| Formula | Space group | System | Functional | Remark | Result |
|---|---|---|---|---|---|
| F6FePd | R-3 | - | r²SCAN+U shifted to the HSE06 gap | - | n_o(589 nm) 1.91; n (E ∥ c, λ = 589 nm) 1.95 |
| TaV4W3 | Pmmm | - | r²SCAN | - | abs. cross section per particle volume (small sphere in water, 400–700 nm) 11 μm²/μm³; abs. cross section per particle volume (small sphere in water, 700–1350 nm) 5.3 μm²/μm³ |
| HfRb2S4 | Pbca | - | r²SCAN+rVV10 | - | cell volume per atom 27.3 A^3/atom |
| Ag2NSr8 | C2/m | - | r²SCAN+rVV10 | - | cell volume per atom 39.8 A^3/atom |
| NbSiTi2 | Cmcm | - | r²SCAN | - | calculated energy gap 0.00 eV |
| Sc3TiAl8 | R3m | - | r²SCAN | - | stiffness coefficient c11 212 GPa; stiffness coefficient c12 41.8 GPa; stiffness coefficient c13 44.9 GPa; stiffness coefficient c33 204 GPa; stiffness coefficient c44 88.5 GPa; stiffness coefficient c14 4.7 GPa |
| In1.5Al0.5O3 | R-3c | disordered solid solution | r²SCAN | - | enthalpy of formation -2.13 eV/atom |
| Se3Te5Ti3V | P3m1 | - | r²SCAN+rVV10 | - | cell volume per atom 25.6 A^3/atom |
| Ba3La4O9 | R3 | conduction electrons | HSE06 + SOC | - | thermoelectric power at 600 K and a carrier density of 1e+18 cm⁻³ -508 uV/K; thermoelectric power at 600 K and a carrier density of 1e+19 cm⁻³ -312 uV/K; thermoelectric power at 600 K and a carrier density of 1e+20 cm⁻³ -134 uV/K; thermoelectric power at 600 K and a carrier density of 1e+21 cm⁻³ -2 uV/K |
| GaGeO6Sr2(2 1 0) surface | Fm-3m | - | r²SCAN+rVV10 | - | work function 5.76 eV |
| GeMo3Nb3Pb | R3 | uniaxial [0001] strain of +1% | HSE06 | - | cell volume per atom 16.8 A^3/atom |
| AlLaTe2 | Pm | - | r²SCAN + SOC | The undoped crystal's own electrons and holes change the coefficient by 10 μV/K or more up to 10¹⁸ per cm³ at 600 K and up to 10¹⁹ at 900 K, and the second set's often at heavier doping and lower temperature too. Those values hang on the gap, and on giving electrons and holes the same relaxation time. r2SCAN usually makes a gap too narrow. HSE06 gives these bands a gap of 0.56 eV | electrical conductivity per relaxation time σ/τ of the undoped material at 300 K 0.00016 ×10¹⁸ per Ω m s; electrical conductivity per relaxation time σ/τ of the undoped material at 600 K 0.046 ×10¹⁸ per Ω m s; electrical conductivity per relaxation time σ/τ of the undoped material at 900 K 0.42 ×10¹⁸ per Ω m s |
| LaNaPbSeTe2 | Cmcm | - | PET-OMAD-S (machine-learned potential) | - | enthalpy of formation -0.91 eV/atom |
| Ga2PPd8 | P4/mmm | - | r²SCAN | - | imaginary part of the dielectric constant due to interband transitions at 3 eV 12; imaginary part of the dielectric constant due to interband transitions at 5 eV 5.7 |
| CdMg6Te8Zn | P4/mmm | - | MACE-MPA-0 (machine-learned potential) | - | min. optical phonon freq. at Γ (imag. as negative) -54.24 cm⁻¹ |
| Cs2F12MoV3 | R-3m | - | HSE06 | - | calculated single-spin-channel band gap 8.60 eV |
| CsI6LiSr2 | R3 | - | r²SCAN+rVV10 | - | nearest-neighbour Li–I distance 3.00 Å; nearest-neighbour Sr–I distance 3.23 Å; nearest-neighbour Cs–I distance 3.67 Å |
| Cu6InNi | P-6m2 | using the AuCu6In cell parameters | PBEsol | - | electronic density of states near the Fermi level (within about 0.2 eV) 0.442 states/eV per atom |
| Ru2V | Immm | (100) biaxial strain, ε = +0.8% | r²SCAN | - | cell volume per atom 13.6 A^3/atom |
| delta-GaSe | P63mc | at 600 K | r²SCAN+rVV10 | - | cutoff frequency for 50% of the phonon heat transport in 100 nm grains 63 cm⁻¹; cutoff frequency for 90% of the phonon heat transport in 100 nm grains 107 cm⁻¹ |
| NdTe(100)/WC(10-10) interface | - | - | r²SCAN+rVV10 | - | work of separation W_sep 2.44 J/m^2; shortest interfacial contact distance 2.57 Å; Φ(film) − Φ(substrate) -2.51 eV |
| AlCa2MoO6(0 0 1) surface | P21/c | terminated by a half layer of Ca2O2 over 2 O | r²SCAN+U | - | height of occupied surface states above the valence-band maximum (VBM) 0.37 eV; mean tensile surface stress (τ_11 + τ_22)/2 -0.4 N/m |
| K2MnP2S7 | P-1 | - | r²SCAN+rVV10 | - | total magnetic moment per atom 0.00 μB/atom |
| PdSn6Y2 | Cmmm | - | r²SCAN | - | calculated energy gap 0.00 eV |